Simulation summary

formula; space group; method; result
Cd₂Ru(CN)₆; P3̄1m, no. 162; r²SCAN; "electrons per atom (filled shells, Cd 4d) 9.9; band centre from the valence band top (filled shells, Cd 4d) -7.11 eV; electrons per atom (filled shells, Ru 4d) 7.0; band centre from the valence band top (filled shells, Ru 4d) -2.18 eV; electrons per atom (filled shells, C 2p) 2.4; band centre from the valence band top (filled shells, C 2p) -3.60 eV"
BaPd₃P₂; C2/m, no. 12; r²SCAN; "electrons per atom (filled shells, Ba 5p) 6.0; band centre from the Fermi level (filled shells, Ba 5p) -13.47 eV; electrons per atom (filled shells, Pd 4d) 9.3; band centre from the Fermi level (filled shells, Pd 4d) -3.38 eV; electrons per atom (filled shells, P 3p) 3.8; band centre from the Fermi level (filled shells, P 3p) -4.12 eV"
Sr2CaPd8Pt; R-3m; r²SCAN; "electrons per atom (filled shells, Pd 4d) 9.4; band centre from the Fermi level (filled shells, Pd 4d) -2.52 eV; electrons per atom (filled shells, Pt 5d) 9.2; band centre from the Fermi level (filled shells, Pt 5d) -2.87 eV"
BaPtWO6; P312; r²SCAN; "electrons per atom (filled shells, Ba 5p) 5.9; band centre from the valence band top (filled shells, Ba 5p) -11.11 eV; electrons per atom (filled shells, Pt 5d) 7.6; band centre from the valence band top (filled shells, Pt 5d) -3.60 eV; electrons per atom (filled shells, W 5d) 3.1; band centre from the valence band top (filled shells, W 5d) -5.10 eV"